DFT results

Calculations on rock-salt MgSe with DFT-PBEsol yield a unit cell volume (8 atoms) of 161.7 Å³ and a volume per atom of 20.21 Å³.
With DFT-PBEsol, we obtain for Cu<sub>2</sub>CoAlO<sub>4</sub> [P-3m1] a unit cell volume (Z = 1) of 78.36 Å³.